Formula; Space group; System; Method; Remark; Result; measured
C18H12Br2S4; P21/c; -; r²SCAN+rVV10; -; V/N 12.4 Å³/atom; -
Sc2IrAl3; P63/mmc; -; r²SCAN; -; "Sc 3d electron count per atom (filled states) 1.8; centre of gravity of the occupied Sc 3d states with respect to the Fermi energy -1.91 eV; Ir 5d electron count per atom (filled states) 8.1; centre of gravity of the occupied Ir 5d states with respect to the Fermi energy -3.19 eV; Al 3p electron count per atom (filled states) 2.5; centre of gravity of the occupied Al 3p states with respect to the Fermi energy -3.42 eV"; -
InAlAs2; R3m; Si_Al, at the chemical potential limit most favorable to the defect; r²SCAN+rVV10 with HSE06 band edges; -; midgap formation energy 0.56 eV; -
alpha-tungsten monoboride; -; -; GGA-PBEsol; -; "elastic stiffness c33 609.2 GPa; elastic stiffness c44 241.2 GPa; isotropic Poisson ratio (VRH) 0.248; longitudinal wave speed cL in a polycrystal 6.434 km s⁻¹; S-wave velocity of the polycrystalline material 3.722 km s⁻¹; elastic-constant Debye temperature TD 566.1 K"; Debye temperature 391 K (calorimetric, low-temperature specific heat)
Sr3(BO3)P; P63/mmc; V_B; r²SCAN with HSE06 band edges; further charges may be stable; emission linewidth at 300 K for hole capture by the -3 charge state 0.49 eV; -
MnVO4; Imma; -; spin-polarised G0W0 from HSE06 (with PBEsol+U's spin-orbit coupling added); -; "conduction band edge spin splitting (HSE06+G0W0 with SOC) 0.00 eV; Eg (HSE06+G0W0+SOC) 3.02 eV; energy of the lowest unoccupied d state above the CBM (G0W0 on HSE06, with SOC) 0.00 eV"; -
Mg6ZnCoO8; P4/mmm; -; r²SCAN+U; -; ΔE to next VB (same spin) 0.18 eV; -
amorphous silicon magnesium oxynitride (Mg/(Si+Mg) = 0.15, N/(N+O) = 0.19); -; -; a learned potential; -; "mass per unit volume 2.497 g/cm^3; number density 75.027 atoms/nm³; mean cation co-ordination number 4.091"; -
InAl4P3Sb2; R3m; Cd_In, 1 out of 4; r²SCAN+SOC; -; energy of substitution 0.53 eV; -
Ba5Au2N2; C2/m; -; r²SCAN+rVV10; -; avg. Im ε_inter for λ from 800 to 2500 nm 11; -
In3Al3P5Bi; Cm; -; HSE; -; minimum optical phonon frequency ω_min at the Γ point (imaginary modes negative) 41.67 cm-1; -
Ir2MnAl; P4/mmm; -; r²SCAN; -; "DOS at the Fermi level (SOC included) 0.36 per eV per atom; E_coh (SOC) 5.62 eV atom⁻¹"; -
stannite-type Cu2HgGeTe4; -; -; r²SCAN+rVV10; -; magnetization M 0.00 Bohr magnetons per atom; -
Al2HfSe5; C2/m; spin-unpolarized; r²SCAN+rVV10; -; theoretical min. direct gap 1.15 eV; -
NdAu2Si2; I4/mmm; -; r²SCAN; -; DOS at the Fermi level (SOC included) 0.24 per eV per atom; -
amorphous B0.41Al0.4Si0.19O1.595; -; -; r²SCAN+rVV10; a learned potential made the glass; "amorphous limit of thermal conductivity (Cahill–Pohl) at 300 K 1.2 W/mK; glass-limit thermal conductivity from Cahill's formula for T ≫ ΘD 1.5 W/mK; P-wave velocity VP 6.41 km s⁻¹; shear-wave velocity VS 3.66 km s⁻¹"; -